## K3Ag2PdCl9 (P-3m1, No. 164)
r²SCAN+rVV10 results
states at the Fermi level per eV per atom of its element (Ag 4d): 0.30
states at the Fermi level per eV per atom of its element (Pd 4d): 0.38
states at the Fermi level per eV per atom of its element (Cl 3p): 0.15

## Sr2La2Cr3MoO12 (C2/m)
r²SCAN+U and HSE06 results
highest polar longitudinal frequency: 784 cm-1

## La2MgTiO6 (P21/c), Ti vacancy
r²SCAN with HSE06 band edges results
remark: further charges may be stable
zero phonon line (electron capture at charge -3): 3.28 eV
relaxation energy (electron capture at charge -3): 0.96 eV
mean phonon energy (electron capture at charge -3): 46 meV
lower bound on the Huang Rhys factor (electron capture at charge -3): 20.9
classical barrier to nonradiative capture (electron capture at charge -3): 1.40 eV
emission peak if radiative (electron capture at charge -3): 2.32 eV

## Ag8Ga (I4/mmm, No. 139), (110) slab, 12.1-Å-thick slab
GGA-PBEsol results
surface energy: 1.14 J/m²

## Pd6PtAg (Fm-3m, No. 225)
r²SCAN results
spin polarisation at Fermi level: -14 %

## Ag5F6 (C2/m), neutral Ag vacancy (site 1 of 3), 33-atom cell, Ag-rich
DFT-LDA results
remark: doubtful: it includes the strain energy of another functional's geometry
defect formation energy: 0.60 eV

## KAg7Ta4Nb4O24 (I4mm, No. 107), (001) slab
r²SCAN results
remark: may be polar
surface energy: 0.87 J/m²

## CaPd2Ga3 (P6/mmm)
r²SCAN results
mean Bader charge (Ca): 1.42 e
mean Bader charge (Pd): -0.87 e
mean Bader charge (Ga): 0.11 e

## Ag7Cu (P-1)
r²SCAN+SOC results
remark: doubtful: the k-mesh, or the interpolation on it, may be too coarse
density of states within about 0.4 eV of the Fermi level: 0.237 states/eV per atom

## α-vanadium(V) oxide, oxygen vacancy (Vac(O)), 4e Wyckoff site, (x, y, z) = (0.25, 0.1, 0.49)
DD-RSH-CAM results
remark: further charges may be stable
transition level below conduction band (+2/+1): 2.85 eV

## YAgNiF6 (P-31c, No. 163)
r²SCAN+U results
nearest neighbours (Ni–F): 2.01 Å
nearest neighbours (Y–F): 2.19 Å
nearest neighbours (Ag–F): 2.47 Å

## Sr3PtAl2InSb2 (Amm2)
PET-OMAD-S (machine-learned potential) results
shear modulus (Hill average): 23.85 GPa
Young's modulus (Hill average): 61.58 GPa
Poisson's ratio (Hill average): 0.291
longitudinal speed of sound in a polycrystal: 3.586 km/s
transverse speed of sound in a polycrystal: 1.946 km/s
elastic Debye temperature: 219.6 K

## SrRhPtGa2 (I-4m2, No. 119)
r²SCAN results
energy of formation: -0.84 eV per atom

## Mo4CuAl3 (P3m1, No. 156)
EAM (force field) results
lowest optical phonon at the zone centre (negative if imaginary): 25.65 cm⁻¹

## CeAcN2I (P2_1/m, No. 11)
HSE results
calculated least direct gap: 2.76 eV
calculated band gap with spin-orbit coupling: 2.57 eV
calculated least direct gap with spin-orbit coupling: 2.70 eV

## Cs2Zn2PuTe4 (C2/m, No. 12)
r²SCAN+rVV10 results
volume: 35.7 Å³ per atom